Computed values

Ba3S2Se (space group P-3m1); PBEsol; hole mass (harmonic mean over directions) 0.541 m_e; shear modulus (Hill average) 24.82 GPa; Young's modulus (Hill average) 62.75 GPa; elastic constant C11 75.44 GPa; elastic constant C12 24.71 GPa
AlCdSbSe (space group R3m, no. 160); TASK; theoretical smallest direct gap 1.629 eV